| compound | space group | functional | result |
|---|---|---|---|
| Sc4ZrN5 | Immm | phonons alone in r2SCAN, at 300 K | electron MFP at 300 K (r²SCAN, incl. SOC correction if any) 14.4 nm; electron-phonon resistivity ρ_e-ph at T = 300 K 15.89 uOhm cm |
| Hf3Tc2Tl | P4/mmm | the Boltzmann equation for a metal (on r2SCAN's electron-phonon coupling, with PBEsol's spin-orbit correction) | electron MFP at 300 K (r²SCAN, incl. SOC correction if any) 8.4 nm; electron-phonon resistivity ρ_e-ph at T = 300 K 27.18 uOhm cm; electrical resistivity of a square nanowire 8 nm wide at 300 K (r2SCAN, with any SOC correction) 40.1 uOhm cm; electron Drude lifetime τ_D at T = 300 K from r2SCAN, with spin–orbit correction if any 13.0 fs; resistivity anisotropy ρ_max/ρ_min (r2SCAN, with any spin-orbit correction) 2.63; lowest principal value of ρ_e-ph at 300 K from r2SCAN with any correction for spin-orbit interaction 21.56 uOhm cm |